Computed values

## ScCoGe [Pnma], elements: metals
r²SCAN results
formation energy of the most stable exchange antisite pair: 2.54 eV

## Sb8Te9 [R-3m, #166]
r²SCAN results
formation energy of the most stable exchange antisite pair: 0.42 eV

## L10 NiPt [P4/mmm]
r²SCAN results
formation energy of the most stable exchange antisite pair: 0.58 eV

## YbAgSn [P-6m2, #187]
r²SCAN results
formation energy of the most stable exchange antisite pair: 1.19 eV

## Bi2TeO6 [Aea2], elements: metals
HSE06 results
formation energy of the most stable exchange antisite pair: 1.79 eV

## RbCuThSeS2 [Cmcm, #63], elements: metals
r²SCAN results
formation energy of the most stable exchange antisite pair: 2.80 eV

## SmMgSi [P-62m, #189]
r²SCAN results
formation energy of the most stable exchange antisite pair: 1.58 eV

## FeAsTe [P21/c]
r²SCAN results
formation energy of the most stable exchange antisite pair: 0.56 eV

## LiB6C [Amm2, #38]
r²SCAN results
remark: another defect is cheaper
formation energy of the most stable exchange antisite pair: 8.33 eV